Simulation summary

Q: What does r2SCANh give for Cd$_{16}$Ge$_{16}$N$_{31}$H in #1?
A: The unit-cell volume (64 atoms) is 837.1 Å³.

Q: What does r2SCAN-L give for Cr5Si3 in I4/mcm?
A: The unit-cell volume (32 atoms) is 377.9 Å³.

Task: estimate the r2SCAN result for fluorite-type SrCl2 in Fm-3m.
Answer: unit-cell volume 342.2 Å³, number of formula units Z 4 and volume per atom 28.52 Å³

Q: What does SevenNet-l3i5 (machine-learned potential) give for V4Mo5 in C2/m?
A: The unit-cell volume (18 atoms) is 264.5 Å³.

Task: estimate the PBEsol result for SrGeSe$_{2}$ in #8.
Answer: unit-cell volume 217.9 Å³, number of atoms in the cell 8 and volume per atom 27.24 Å³

Task: estimate the r2SCAN+rVV10 result for K$_{4}$S$_{3}$Cl$_{2}$ in #62.
Answer: unit-cell volume 1021 Å³ and number of formula units Z 4

Task: estimate the r2SCAN result for Sc$_{4}$Ti$_{2}$Si$_{3}$C$_{3}$ in #15.
Answer: unit-cell volume (48 atoms) 724.3 Å³

Q: What does r2SCAN+rVV10 give for Mg$_{3}$Sn$_{5}$O$_{8}$ in #99?
A: The unit-cell volume is 265.0 Å³, the number of formula units Z is 1 and the volume per atom is 16.56 Å³.

Q: What does r2SCAN give for Pt3Au2 in R-3m?
A: The unit-cell volume (hexagonal axes) is 241.5 Å³ and the number of atoms in the cell is 15.

Task: estimate the r2SCAN result for TaV$_{6}$W$_{5}$ in #71.
Answer: unit-cell volume (24 atoms) 350.6 Å³

Task: estimate the r2SCAN result for half-Heusler ScPtSb in #216.
Answer: unit-cell volume 256.8 Å³ and number of formula units Z 4

Q: What does r2SCAN+rVV10 give for Pb$_{15}$FeS$_{48}$ in #8?
A: The unit-cell volume is 3292 Å³ and the number of atoms in the cell is 128.

Task: estimate the PET-MAD-S 1.6 (machine-learned potential) result for TiVTa$_{6}$ in #123.
Answer: unit-cell volume (Z = 1) 139.7 Å³

Q: What does PBE give for Ca$_{2}$ZrTiO$_{6}$ in #87?
A: The unit-cell volume is 248.8 Å³ and the number of formula units Z is 2.

Q: What does HSE06 give for Mg$_{2}$HgSeTe$_{2}$ in #1?
A: The unit-cell volume is 190.5 Å³ and the number of formula units Z is 1.

Q: What does r2SCAN give for MgCdHg$_{8}$Se$_{10}$ in #156?
A: The unit-cell volume (20 atoms) is 586.4 Å³.

Task: estimate the PBE result for Ca$_{2}$ScTaO$_{6}$ in #25.
Answer: unit-cell volume 135.4 Å³, number of atoms in the cell 10 and volume per atom 13.54 Å³

Q: What does r2SCAN+rVV10 give for Sr$_{7}$Sn$_{10}$As$_{12}$ in #2?
A: The unit-cell volume (58 atoms) is 1624 Å³.

Task: estimate the r2SCAN+rVV10 result for Rh$_{2}$OS$_{2}$ in #165.
Answer: unit-cell volume (Z = 6) 426.0 Å³ and volume per atom 14.20 Å³

Task: estimate the SCAN+rVV10 result for SiSSe in Ima2 (remark: doubtful: it relaxed to a cell whose proportions differ from the given one's by over 8%).
Answer: unit-cell volume (12 atoms) 316.5 Å³ and volume per atom 26.38 Å³

Q: What does r2SCAN give for Zr2Ir2Al3Ga in Cm?
A: The unit-cell volume is 270.4 Å³, the number of formula units Z is 2 and the volume per atom is 16.90 Å³.

Q: What does PBE give for Mo$_{4}$AlSe$_{8}$ in #216?
A: The unit-cell volume (52 atoms) is 1086 Å³.

Q: What does PBEsol give for La$_{2}$AgAuO$_{4}$ in #2?
A: The unit-cell volume is 142.2 Å³ and the number of atoms in the cell is 8.

Task: estimate the PBEsol result for GeSe$_{2}$ in #140.
Answer: unit-cell volume 257.8 Å³ and number of atoms in the cell 12